According to r2SCAN, BaMnRhO6 in P312 has a bulk-to-shear modulus ratio of 2.53, a longitudinal wave speed c_L of 5.53 km/s, a transverse acoustic velocity of 2.81 km/s, an average acoustic velocity of 3.15 km/s, a T_Debye of 387 K and an amorphous limit of the lattice thermal conductivity of 1.1 W/(m K).
According to r2SCAN, Pd8Au2Sn in C2/m (remark: metallic, and in good metals electrons carry most of the heat) has a bulk-to-shear modulus ratio of 3.82, a longitudinal wave speed c_L of 4.23 km/s, a transverse acoustic velocity of 1.86 km/s, an average acoustic velocity of 2.10 km/s, a T_Debye of 250 K and an amorphous limit of the lattice thermal conductivity of 0.70 W/(m K).
At the r2SCAN level, sodalite-type strontium sulfoaluminate in I-43m shows a bulk-to-shear modulus ratio of 2.67, a longitudinal wave speed c_L of 6.33 km/s, a transverse acoustic velocity of 3.16 km/s, an average acoustic velocity of 3.55 km/s, a T_Debye of 428 K and an amorphous limit of the lattice thermal conductivity of 1.2 W/(m K).
At the r2SCAN level, sodium peroxide in P-62m shows a bulk-to-shear modulus ratio of 1.64, a longitudinal wave speed c_L of 6.25 km/s, a transverse acoustic velocity of 3.63 km/s, an average acoustic velocity of 4.02 km/s, a T_Debye of 521 K and an amorphous limit of the lattice thermal conductivity of 1.4 W/(m K).
At the r2SCAN level, Y7In in Fm-3m (remark: metallic, and in good metals electrons carry most of the heat) shows a bulk-to-shear modulus ratio of 1.70, a longitudinal wave speed c_L of 3.96 km/s, a transverse acoustic velocity of 2.27 km/s, an average acoustic velocity of 2.52 km/s, a T_Debye of 238 K and an amorphous limit of the lattice thermal conductivity of 0.47 W/(m K).
At the r2SCAN level, Al2(HPO3)3·4H2O in P21 shows a bulk-to-shear modulus ratio of 1.73, a longitudinal wave speed c_L of 5.37 km/s, a transverse acoustic velocity of 3.07 km/s, an average acoustic velocity of 3.41 km/s, a T_Debye of 474 K and an amorphous limit of the lattice thermal conductivity of 1.4 W/(m K).
At the r2SCAN level, TiP4 in C2/c (remark: metallic, and in good metals electrons carry most of the heat) shows a bulk-to-shear modulus ratio of 1.49, a longitudinal wave speed c_L of 7.35 km/s, a transverse acoustic velocity of 4.37 km/s, an average acoustic velocity of 4.84 km/s, a T_Debye of 557 K and an amorphous limit of the lattice thermal conductivity of 1.3 W/(m K).
At the r2SCAN level, HgZnS2 in Pna21 shows a bulk-to-shear modulus ratio of 2.87, a longitudinal wave speed c_L of 4.04 km/s, a transverse acoustic velocity of 1.97 km/s, an average acoustic velocity of 2.21 km/s, a T_Debye of 233 K and an amorphous limit of the lattice thermal conductivity of 0.56 W/(m K).
At the r2SCAN level, magnesium zirconate in R3c shows a bulk-to-shear modulus ratio of 1.81, a longitudinal wave speed c_L of 7.70 km/s, a transverse acoustic velocity of 4.34 km/s, an average acoustic velocity of 4.83 km/s, a T_Debye of 637 K and an amorphous limit of the lattice thermal conductivity of 1.8 W/(m K).
At the r2SCAN level, La2Mg4RuCu in Amm2 (remark: metallic, and in good metals electrons carry most of the heat) shows a bulk-to-shear modulus ratio of 1.96, a longitudinal wave speed c_L of 4.13 km/s, a transverse acoustic velocity of 2.27 km/s, an average acoustic velocity of 2.53 km/s, a T_Debye of 264 K and an amorphous limit of the lattice thermal conductivity of 0.59 W/(m K).
At the r2SCAN+U level, Ba3MnTi2O8 in P-3m1 shows a bulk-to-shear modulus ratio of 2.09, a longitudinal wave speed c_L of 5.25 km/s, a transverse acoustic velocity of 2.83 km/s, an average acoustic velocity of 3.16 km/s, a T_Debye of 375 K and an amorphous limit of the lattice thermal conductivity of 0.96 W/(m K).
According to r2SCAN+rVV10, Sr4Te3 in R-3m (remark: metallic, and in good metals electrons carry most of the heat) has a bulk-to-shear modulus ratio of 1.83, a longitudinal wave speed c_L of 3.37 km/s, a transverse acoustic velocity of 1.90 km/s, an average acoustic velocity of 2.11 km/s, a T_Debye of 183 K and an amorphous limit of the lattice thermal conductivity of 0.34 W/(m K).
According to r2SCAN, Bi2GeO5 in C2/c has a bulk-to-shear modulus ratio of 2.01, a longitudinal wave speed c_L of 3.35 km/s, a transverse acoustic velocity of 1.83 km/s, an average acoustic velocity of 2.04 km/s, a T_Debye of 243 K and an amorphous limit of the lattice thermal conductivity of 0.62 W/(m K).
According to r2SCAN, rubidium hexafluorobismuthate in R-3 has a bulk-to-shear modulus ratio of 1.73, a longitudinal wave speed c_L of 2.45 km/s, a transverse acoustic velocity of 1.40 km/s, an average acoustic velocity of 1.56 km/s, a T_Debye of 181 K and an amorphous limit of the lattice thermal conductivity of 0.45 W/(m K).
According to r2SCAN, Nb2Mo2C3 in C2/m (remark: metallic, and in good metals electrons carry most of the heat) has a bulk-to-shear modulus ratio of 1.85, a longitudinal wave speed c_L of 6.98 km/s, a transverse acoustic velocity of 3.92 km/s, an average acoustic velocity of 4.36 km/s, a T_Debye of 565 K and an amorphous limit of the lattice thermal conductivity of 1.6 W/(m K).
At the r2SCAN+U level, mullite-type Bi2Fe4O9 shows a bulk-to-shear modulus ratio of 1.96, a longitudinal wave speed c_L of 4.85 km/s, a transverse acoustic velocity of 2.67 km/s, an average acoustic velocity of 2.98 km/s, a T_Debye of 370 K and an amorphous limit of the lattice thermal conductivity of 0.99 W/(m K).
At the r2SCAN level, LaPd2Ge in Pnma (remark: metallic, and in good metals electrons carry most of the heat) shows a bulk-to-shear modulus ratio of 3.57, a longitudinal wave speed c_L of 4.09 km/s, a transverse acoustic velocity of 1.84 km/s, an average acoustic velocity of 2.08 km/s, a T_Debye of 229 K and an amorphous limit of the lattice thermal conductivity of 0.59 W/(m K).
At the r2SCAN level, Sr2PdH4 in Pnma shows a bulk-to-shear modulus ratio of 1.66, a longitudinal wave speed c_L of 4.34 km/s, a transverse acoustic velocity of 2.51 km/s, an average acoustic velocity of 2.79 km/s, a T_Debye of 340 K and an amorphous limit of the lattice thermal conductivity of 0.88 W/(m K).
At the r2SCAN level, Ca4MgCu in F-43m (remark: metallic, and in good metals electrons carry most of the heat) shows a bulk-to-shear modulus ratio of 2.29, a longitudinal wave speed c_L of 4.43 km/s, a transverse acoustic velocity of 2.33 km/s, an average acoustic velocity of 2.60 km/s, a T_Debye of 244 K and an amorphous limit of the lattice thermal conductivity of 0.50 W/(m K).
According to r2SCAN, mercury(II) hydroxide fluoride in P212121 has a bulk-to-shear modulus ratio of 3.41, a longitudinal wave speed c_L of 2.86 km/s, a transverse acoustic velocity of 1.31 km/s, an average acoustic velocity of 1.48 km/s, a T_Debye of 188 K and an amorphous limit of the lattice thermal conductivity of 0.56 W/(m K).
At the r2SCAN+rVV10 level, Cs2CaCdP2 in P-4m2 shows a bulk-to-shear modulus ratio of 1.68, a longitudinal wave speed c_L of 3.42 km/s, a transverse acoustic velocity of 1.97 km/s, an average acoustic velocity of 2.19 km/s, a T_Debye of 208 K and an amorphous limit of the lattice thermal conductivity of 0.42 W/(m K).
At the r2SCAN level, LaYTi in P4/nmm (remark: metallic, and in good metals electrons carry most of the heat) shows a bulk-to-shear modulus ratio of 1.55, a longitudinal wave speed c_L of 3.86 km/s, a transverse acoustic velocity of 2.27 km/s, an average acoustic velocity of 2.52 km/s, a T_Debye of 243 K and an amorphous limit of the lattice thermal conductivity of 0.49 W/(m K).
According to r2SCAN, HfCuSi in P4/nmm (remark: metallic, and in good metals electrons carry most of the heat) has a bulk-to-shear modulus ratio of 1.59, a longitudinal wave speed c_L of 5.50 km/s, a transverse acoustic velocity of 3.22 km/s, an average acoustic velocity of 3.57 km/s, a T_Debye of 430 K and an amorphous limit of the lattice thermal conductivity of 1.1 W/(m K).
According to r2SCAN, RbPuP2S7 in P21/c has a bulk-to-shear modulus ratio of 1.90, a longitudinal wave speed c_L of 3.20 km/s, a transverse acoustic velocity of 1.78 km/s, an average acoustic velocity of 1.98 km/s, a T_Debye of 199 K and an amorphous limit of the lattice thermal conductivity of 0.43 W/(m K).
At the r2SCAN level, pyrite cobalt disulfide shows a bulk-to-shear modulus ratio of 1.77, a longitudinal wave speed c_L of 6.49 km/s, a transverse acoustic velocity of 3.69 km/s, an average acoustic velocity of 4.10 km/s, a T_Debye of 505 K and an amorphous limit of the lattice thermal conductivity of 1.3 W/(m K).
At the r2SCAN+rVV10 level, IrIn6Sb2 in P-62m (remark: metallic, and in good metals electrons carry most of the heat) shows a bulk-to-shear modulus ratio of 8.03, a longitudinal wave speed c_L of 3.01 km/s, a transverse acoustic velocity of 0.98 km/s, an average acoustic velocity of 1.12 km/s, a T_Debye of 115 K and an amorphous limit of the lattice thermal conductivity of 0.33 W/(m K).
According to r2SCAN, gallium monoxide in Immm has a bulk-to-shear modulus ratio of 2.02, a longitudinal wave speed c_L of 5.92 km/s, a transverse acoustic velocity of 3.23 km/s, an average acoustic velocity of 3.60 km/s, a T_Debye of 452 K and an amorphous limit of the lattice thermal conductivity of 1.2 W/(m K).
At the r2SCAN+rVV10 level, InAlSb2 in I-42d shows a bulk-to-shear modulus ratio of 1.91, a longitudinal wave speed c_L of 4.18 km/s, a transverse acoustic velocity of 2.32 km/s, an average acoustic velocity of 2.58 km/s, a T_Debye of 243 K and an amorphous limit of the lattice thermal conductivity of 0.49 W/(m K).
At the r2SCAN level, TaRh3Ga2 in P4/mmm (remark: metallic, and in good metals electrons carry most of the heat) shows a bulk-to-shear modulus ratio of 2.21, a longitudinal wave speed c_L of 5.51 km/s, a transverse acoustic velocity of 2.93 km/s, an average acoustic velocity of 3.27 km/s, a T_Debye of 403 K and an amorphous limit of the lattice thermal conductivity of 1.1 W/(m K).
At the r2SCAN level, Sr2Ir2InSn3 in Cm (remark: metallic, and in good metals electrons carry most of the heat) shows a bulk-to-shear modulus ratio of 1.83, a longitudinal wave speed c_L of 3.65 km/s, a transverse acoustic velocity of 2.05 km/s, an average acoustic velocity of 2.28 km/s, a T_Debye of 235 K and an amorphous limit of the lattice thermal conductivity of 0.51 W/(m K).
At the r2SCAN level, YZnAl2 in Cmcm shows a bulk-to-shear modulus ratio of 1.45, a longitudinal wave speed c_L of 5.98 km/s, a transverse acoustic velocity of 3.58 km/s, an average acoustic velocity of 3.96 km/s, a T_Debye of 440 K and an amorphous limit of the lattice thermal conductivity of 1.0 W/(m K).
According to r2SCAN, La2(CN2)3 in R-3c has a bulk-to-shear modulus ratio of 5.23, a longitudinal wave speed c_L of 5.25 km/s, a transverse acoustic velocity of 2.05 km/s, an average acoustic velocity of 2.32 km/s, a T_Debye of 257 K and an amorphous limit of the lattice thermal conductivity of 0.72 W/(m K).